Calculated properties

Task: estimate the PBEsol+DMFT result for MoV2S6 [R-3].
Answer: electronic heat capacity coefficient γ 20.115 mJ/(mol K²)

Q: What does PBEsol+DMFT give for Ta3PdZn2 [P4/mmm]?
A: The electronic heat capacity coefficient γ is 11.400 mJ/(mol K²).

Q: What does r2SCAN+rVV10 give for RhTh4Te2Se [P2/m]?
A: The energy above hull is 0.0 meV/atom, the cohesive energy is 6.20 eV/atom, the states at Fermi level is 0.63 per eV per atom, the unenhanced Sommerfeld coefficient is 11.92 mJ/(mol K²), the density is 9.78 g/cm³ and the formation energy with spin-orbit coupling is -1.325 eV/atom.

Q: What does r2SCAN+rVV10 give for melt-quenched amorphous 40PbO–60TeO2 (mol%) (remark: a learned potential made the glass)?
A: The vibrational entropy at 300 K is 3.52 k_B per atom and the zero-point energy is 53.5 meV/atom.

Q: What does r2SCAN+rVV10 give for Ba2Pd2Ga [R-3m]?
A: The energy above hull is 58 meV/atom, the cohesive energy is 3.86 eV/atom, the states at Fermi level is 0.57 per eV per atom, the unenhanced Sommerfeld coefficient is 6.75 mJ/(mol K²) and the density is 5.81 g/cm³.

Q: What does r2SCAN+rVV10 give for Sc3Bi2As [Fddd]?
A: The energy above hull is 33 meV/atom, the cohesive energy is 4.55 eV/atom, the states at Fermi level is 0.16 per eV per atom, the unenhanced Sommerfeld coefficient is 2.28 mJ/(mol K²), the density is 7.10 g/cm³ and the formation energy with spin-orbit coupling is -1.071 eV/atom.

Task: estimate the PET-OMat, harmonic, on a structure that the potential relaxed and DFT didn't result for CuCoB2O5 [P-1].
Answer: ratio of the lowest phonon gap's upper edge to its lower (1 if there is no gap) by a learned potential 1.12, zero-point energy by a learned potential 93.8 meV per atom and vibrational entropy at 298 K by a learned potential 161.1 J/(mol K)

Q: What does PBEsol+DMFT give for Sc2TiO [P63/mmc]?
A: The electronic heat capacity coefficient γ is 9.496 mJ/(mol K²).